Computed values

Calculations on Sr5NbN5 (space group Pbcm) with DFT (r2SCAN) yield a constant-volume heat capacity (Cv, 50 K) of 58 J/(mol K), a constant-volume heat capacity (Cv, 100 K) of 131 J/(mol K), a constant-volume heat capacity (Cv, 200 K) of 202 J/(mol K), a constant-volume heat capacity (Cv, 298 K) of 233 J/(mol K), a constant-volume heat capacity (Cv, 600 K) of 262 J/(mol K) and a constant-volume heat capacity (Cv, 1000 K) of 270 J/(mol K). With PBEsol+DMFT, we obtain for Ir3RuO8 (space group No. 71) a linear specific heat coefficient γ of 17.77 mJ/(mol K²). Calculations on PtVO4 (space group No. 109) with DFT (r2SCAN) yield a vibrational entropy at 50 K of 3.6 J/(mol K), a vibrational entropy at 100 K of 17.4 J/(mol K), a vibrational entropy at 200 K of 55.8 J/(mol K), a vibrational entropy at 298 K of 93.0 J/(mol K), a vibrational entropy at 600 K of 179.4 J/(mol K) and a vibrational entropy at 1000 K of 251.4 J/(mol K). With PBEsol+DMFT, we obtain for 1T-PdSe2 (space group No. 164) ([0001]–[1-100] shear strain: +1.5%) a linear specific heat coefficient γ of 3.111 mJ/(mol K²). With DFT (r2SCAN), we obtain for Sc2CoNiGa (space group No. 44) an energy above the convex hull of 44 meV/atom, a cohesion energy of 4.55 eV/atom, a N(EF) of 0.62 per eV per atom, a Sommerfeld parameter γ from the bare DOS at EF of 7.30 mJ/(mol K²) and a mass density of 5.89 g/cc. Calculations on Pd-substituted Au5Sn (10 of 20 Au sites) with DFT (r2SCAN) yield a ΔV/V on formation from the elements of -6.76 %, a formation energy of -0.274 eV/atom and an energy relative to competing phases of 0.052 eV/atom. With DFT (r2SCAN), we obtain for Sc2Pd3Cu2 (space group No. 12) an energy above the convex hull of 72 meV/atom, a cohesion energy of 4.63 eV/atom, a N(EF) of 0.46 per eV per atom, a Sommerfeld parameter γ from the bare DOS at EF of 7.63 mJ/(mol K²) and a mass density of 8.25 g/cc. With r²SCAN, harmonic, we obtain for Y2Hf3N6 (space group No. 12) a r2SCAN first phonon gap ω_top/ω_bottom (no gap = 1) of 1, a DFT-r2SCAN zero point energy of 62.6 meV/atom and a S_vib(298 K, r2SCAN) of 231 J/(mol K). With r²SCAN+rVV10, we obtain for SrLaCuTe2S (space group No. 63) a vibrational entropy at 50 K of 42.6 J/(mol K), a vibrational entropy at 100 K of 108.6 J/(mol K), a vibrational entropy at 200 K of 198.0 J/(mol K), a vibrational entropy at 298 K of 255.0 J/(mol K), a vibrational entropy at 600 K of 358.2 J/(mol K) and a vibrational entropy at 1000 K of 433.8 J/(mol K). Calculations on TaNbCo3Cu (space group No. 160) with PBEsol+DMFT yield a linear specific heat coefficient γ of 18.390 mJ/(mol K²). Calculations on Ti6Co5Ir (space group No. 71) (uniaxial [010] strain of -2%) with PBEsol+DMFT yield a linear specific heat coefficient γ of 53.96 mJ/(mol K²). Calculations on RhSb3S8 (space group No. 166) with r²SCAN+rVV10 yield an energy above the convex hull of 70 meV/atom, a cohesion energy of 3.53 eV/atom, a N(EF) of 0.46 per eV per atom, a Sommerfeld parameter γ from the bare DOS at EF of 13.0 mJ/(mol K²), a mass density of 4.57 g/cc and a ΔHf (incl. SOC) of -0.286 eV/atom. With r²SCAN+rVV10, we obtain for amorphous 58.6SnO2·17.2In2O3·10.2Al2O3·14ZnO (remark: a learned potential made the glass) a lattice vibrational entropy at room temperature of 2.38 k_B per atom and an energy of zero-point motion of 69.0 meV/atom. With r²SCAN+U, we obtain for NiRhCm2O6 (space group No. 14) an energy above the convex hull of 0.0 meV/atom, a N(EF) of 0.46 per eV per atom, a Sommerfeld parameter γ from the bare DOS at EF of 1.31 ×10⁻⁴ k_B/K per atom, a mass density of 10.56 g/cc, a total moment μ_tot of 15 μB per formula unit and a ΔHf (incl. SOC) of -2.392 eV/atom. With DFT (r2SCAN), we obtain for Zr5Mn7 (space group No. 2) an energy above the convex hull of 47 meV/atom, a cohesion energy of 4.36 eV/atom, a N(EF) of 0.87 per eV per atom, a Sommerfeld parameter γ from the bare DOS at EF of 24.5 mJ/(mol K²) and a mass density of 6.60 g/cc. With PBEsol+DMFT, we obtain for Cr3Fe (space group Cmcm) (-2.4% biaxial strain in the (001) plane, other dimensions held) a linear specific heat coefficient γ of 42.04 mJ/(mol K²). With DFT (r2SCAN), we obtain for ThNiSn (space group F-43m) a constant-volume heat capacity (Cv, 50 K) of 30.9 J/(mol K), a constant-volume heat capacity (Cv, 100 K) of 57.9 J/(mol K), a constant-volume heat capacity (Cv, 200 K) of 69.9 J/(mol K), a constant-volume heat capacity (Cv, 298 K) of 72.6 J/(mol K), a constant-volume heat capacity (Cv, 600 K) of 74.4 J/(mol K) and a constant-volume heat capacity (Cv, 1000 K) of 74.7 J/(mol K). With PBEsol+DMFT, we obtain for TaTiGe2 (space group P2/m) a linear specific heat coefficient γ of 5.432 mJ/(mol K²). With DFT (r2SCAN), we obtain for Ba2Zn6Si3 (space group No. 189) an energy above the convex hull of 49 meV/atom, a cohesion energy of 2.73 eV/atom, a N(EF) of 0.24 per eV per atom, a Sommerfeld parameter γ from the bare DOS at EF of 6.2 mJ/(mol K²) and a mass density of 5.46 g/cc. With PBEsol+DMFT, we obtain for ordered W0.75Mo0.25N (space group No. 42) a linear specific heat coefficient γ of 2.432 mJ/(mol K²). Calculations on V2Ni3Si (space group No. 166) with DFT (r2SCAN) yield an energy above the convex hull of 0.0 meV/atom, a cohesion energy of 5.09 eV/atom, a N(EF) of 0.95 per eV per atom, a Sommerfeld parameter γ from the bare DOS at EF of 13.38 mJ/(mol K²) and a mass density of 7.21 g/cc. Calculations on tau-Ti2Co21B6 with DFT (r2SCAN) yield an energy above the convex hull of 50 meV/atom, a cohesion energy of 5.25 eV/atom, a N(EF) of 0.79 per eV per atom, a Sommerfeld parameter γ from the bare DOS at EF of 53.9 mJ/(mol K²) and a mass density of 8.22 g/cc. Calculations on the (0001) facet of CoCu6 (space group No. 166) (film thickness 14.4 Å) with PBEsol+DMFT yield a linear specific heat coefficient γ of 39.599 mJ/(mol K²). Calculations on amorphous 84Ta2O5·16Al2O3 with r²SCAN+rVV10 (remark: a learned potential made the glass) yield a lattice vibrational entropy at room temperature of 2.37 k_B per atom and an energy of zero-point motion of 74.3 meV/atom.